DFT results

Cs2Dy2NpS6 (space group C2/m) / r2SCAN+rVV10 / sizes of spin moments without 4f moments (with spin-orbit coupling, Np) 2.80 μB
hexagonal SmMn₆Sn₆ (space group P6/mmm, no. 191) / r2SCAN / sizes of spin moments without 4f moments (with spin-orbit coupling, Sm) 0.23 μB / sizes of spin moments without 4f moments (with spin-orbit coupling, Mn) 3.77 μB / net spin moment without 4f moments (with spin-orbit coupling) 20.96 μB per formula unit